Computed values

[r²SCAN] Ba2Ca3Pt2 [C2/m, monoclinic]: calculated band-gap energy = 0.00 eV